Calculated properties

MoCrAc2O6 (P21/m, No. 11) | r2SCAN+U | ρ: 8.78 g/cm^3 | formation energy ΔEcp relative to the most competing phases: 18 meV/atom
CrLi2F6 (P42/mnm, No. 136) | r2SCAN+rVV10 | ρ: 3.32 g/cm^3 | formation energy ΔEcp relative to the most competing phases: -59 meV/atom | energy of cohesion: 4.39 eV/atom
TaC (R-3m, No. 166) | r²SCAN | ρ: 14.45 g/cm^3 | formation energy ΔEcp relative to the most competing phases: 57 meV/atom | energy of cohesion: 8.42 eV/atom | electronic DOS g(EF): 0.40 per eV per atom [lab value: TaC (NaCl type, Fm-3m): density 14.49 g/cm³, cohesive energy 8.46 eV per atom]
Pt3Si (Pnma) | r²SCAN | ρ: 17.16 g/cm^3 | energy of cohesion: 5.96 eV/atom | electronic DOS g(EF): 0.23 per eV per atom [lab value: density 17.19 g/cm³ (β, CFe3 type)]
Sn2Ti3 (R-3m, No. 166) | r²SCAN | ρ: 5.97 g/cm^3 | formation energy ΔEcp relative to the most competing phases: 123 meV/atom | energy of cohesion: 4.38 eV/atom | electronic DOS g(EF): 0.54 per eV per atom
W2Fe3Si (P63/mmc) | r²SCAN | ρ: 12.33 g/cm^3 | formation energy ΔEcp relative to the most competing phases: -18 meV/atom | energy of cohesion: 5.92 eV/atom | electronic DOS g(EF): 0.51 per eV per atom
CuZr4Se4 (P-43m) | PBE | ρ: 6.76 g/cm^3 | formation energy ΔEcp relative to the most competing phases: 450 meV/atom | energy of cohesion: 5.08 eV/atom | electronic DOS g(EF): 0.58 per eV per atom
Mn2KPSe (I4mm, No. 107) | r2SCAN+rVV10 | ρ: 3.81 g/cm^3 | formation energy ΔEcp relative to the most competing phases: 30 meV/atom | energy of cohesion: 3.73 eV/atom